{"formula": "Lu6IrO12", "sg": "R-3", "xc": "DFT (r2SCAN)", "elastic modulus c11 [GPa]": 258, "elastic modulus c12 [GPa]": 134, "elastic modulus c13 [GPa]": 105, "elastic modulus c33 [GPa]": 277, "elastic modulus c44 [GPa]": 84.2, "elastic modulus c14 [GPa]": -9.2}
{"formula": "AsPdS", "sg": "#29", "xc": "DFT (r2SCAN)", "imaginary part of the interband dielectric function at 0.5 eV": 47, "imaginary part of the interband dielectric function at 0.75 eV": 27, "imaginary part of the interband dielectric function at 1 eV": 14, "imaginary part of the interband dielectric function at 1.25 eV": 13, "imaginary part of the interband dielectric function at 1.5 eV": 17, "imaginary part of the interband dielectric function at 2 eV": 18}
{"formula": "Co3LaY", "sg": "#63", "xc": "DFT (r2SCAN)", "magnetization M [Bohr magnetons per atom]": 0.0}
{"formula": "AsOPdV", "sg": "#129", "xc": "DFT (r2SCAN)", "n(As 4p) per atom summed over filled states": 3.6, "centre of gravity of the occupied As 4p states with respect to the Fermi energy [eV]": -3.39, "n(O 2p) per atom summed over filled states": 4.9, "centre of gravity of the occupied O 2p states with respect to the Fermi energy [eV]": -5.59}
{"formula": "ZrCoRhIn", "sg": "F-43m", "xc": "DFT (r2SCAN)", "mean atoms-in-molecules (AIM) charge on Zr [e]": 1.58, "mean atoms-in-molecules (AIM) charge on Co [e]": -0.44, "mean atoms-in-molecules (AIM) charge on Rh [e]": -1.33, "mean atoms-in-molecules (AIM) charge on In [e]": 0.18}
{"formula": "C10H10F2O4S2", "sg": "P-1", "xc": "r²SCAN+rVV10 shifted to the HSE06 gap", "long-wavelength limit of the optical refractive index n∞": 1.72, "ε∞": 2.95, "index of refraction at 589 nm": 1.75, "long-wavelength Δn": 0.183, "double refraction for 589 nm light": 0.206, "Abbe value": 33}
{"formula": "SSeSi", "sg": "#12", "case": "under biaxial strain of -3% in the (001) plane", "xc": "HSE06+D3", "distance from S to its farthest first-shell neighbor [Å]": 2.120, "lattice strain perpendicular to the (001) planes [%]": 0.651}
{"formula": "Ga3Rh4Y", "sg": "#166", "xc": "DFT (r2SCAN)", "Y-site Vzz [×10²¹ V/m²]": -2.78, "yttrium electric field gradient (EFG) asymmetry parameter": 0.00}
{"formula": "Ca3InO", "sg": "Pm-3m", "case": "at 2 GPa", "xc": "DFT (LDA)", "density of states within about 0.2 eV of the Fermi energy [states/eV per atom]": 0.759}
{"formula": "SnSbSe4", "sg": "C2/m", "xc": "r²SCAN+rVV10", "mean atomic volume [A^3/atom]": 26}
{"formula": "MoVS2Se2", "sg": "P3m1", "case": "at 1 GPa", "xc": "DFT (r2SCAN)", "computed band gap Eg [eV]": 0.0}
{"formula": "MgRu2Y2", "sg": "#127", "xc": "DFT (r2SCAN)", "Y 4d partial density of states at the Fermi level per eV per Y atom": 0.30, "Ru 4d partial density of states at the Fermi level per eV per Ru atom": 1.20}
{"formula": "CrGeHf", "sg": "#139", "xc": "DFT (r2SCAN)", "n(Hf 5d) per atom summed over filled states": 3.1, "centre of gravity of the occupied Hf 5d states with respect to the Fermi energy [eV]": -2.37, "n(Cr 3d) per atom summed over filled states": 5.0, "centre of gravity of the occupied Cr 3d states with respect to the Fermi energy [eV]": -2.34, "n(Ge 4s) per atom summed over filled states": 1.3, "centre of gravity of the occupied Ge 4s states with respect to the Fermi energy [eV]": -9.58}
{"formula": "Ga4La3", "sg": "#71", "case": "(001) face", "xc": "RPBE", "remark": "on (001), O next to La, H to Ga and La", "dissociation barrier of adsorbed H2O (RPBE) [eV]": 0.22, "DFT-RPBE transition state energy for dissociative chemisorption of H2O [eV]": -0.27, "RPBE dissociative adsorption energy of H2O (adjacent fragments) [eV]": -1.60}
{"formula": "AgGaSe4Si", "sg": "#82", "case": "at T = 600 K", "xc": "r²SCAN+rVV10", "phonon frequency below which 50% of the heat is carried for a grain size of 100 nm [cm⁻¹]": 34, "phonon frequency below which 90% of the heat is carried for a grain size of 100 nm [cm⁻¹]": 106}
{"formula": "BaCoMnO5Y", "sg": "#99", "xc": "r²SCAN+U", "formation enthalpy [eV per atom]": -2.6}
{"formula": "amorphous SrTiO3", "case": "interstitial O, mean over sites", "xc": "hybrid DFT (HSE06)", "remark": "this method failed its lab check; a learned potential made the glass", "U_eff (q = 0) [eV]": 1.16, "U_eff (q = -1) [eV]": -1.00}
{"formula": "As2Se6Te", "sg": "#12", "xc": "r²SCAN+rVV10", "nearest-neighbour As–Se distance [Å]": 2.56, "nearest-neighbour Te–Se distance [Å]": 2.76}
{"formula": "Fe(PO4)F", "sg": "C2/c", "xc": "r²SCAN+U", "resistivity–mean free path product along the worst axis [×10⁻¹⁶ Ω m²]": 269}
{"formula": "H8KN4Nd", "sg": "#15", "xc": "DFT (r2SCAN)", "remark": "4f levels left out", "convex hull distance ΔE_hull [meV/atom]": 0.0, "mass density [g/cm³]": 2.52}
{"formula": "Ca4ClF7", "sg": "Pm", "xc": "r²SCAN+D3(BJ)", "orientationally averaged electronic relative permittivity εr,∞": 2.295, "zero-frequency electronic refractive index (directional average)": 1.515}
{"formula": "SSe4Sr5", "sg": "#139", "case": "under 3 GPa pressure", "xc": "DFT (r2SCAN)", "lowest zone-centre optic mode frequency (negative when imaginary) [cm⁻¹]": 43.71, "orientationally averaged electronic relative permittivity εr,∞": 4.728, "zero-frequency electronic refractive index (directional average)": 2.174, "birefringence Δn (ne − no)": -0.002}
{"formula": "NdTe(100)/Sc2O3(100) stack", "xc": "r²SCAN+rVV10", "remark": "this method failed a lab check: work of separation", "work of separation [J m-2]": 0.94}
{"formula": "AlMg16Sr2", "sg": "#160", "xc": "DFT (r2SCAN)", "n(Al 3p) per atom summed over filled states": 3.6, "centre of gravity of the occupied Al 3p states with respect to the Fermi energy [eV]": -2.08}